Computed values

r²SCAN run on Ba2AgSbO6 [#87] finished: wavenumber of the highest-lying longitudinal polar phonon = 664 cm⁻¹
r²SCAN run on ZnPtTeO6 [#163] finished: wavenumber of the highest-lying longitudinal polar phonon = 688 cm⁻¹
r²SCAN run on spinel CdIn2O4 [Fd-3m] finished: wavenumber of the highest-lying longitudinal polar phonon = 564 cm⁻¹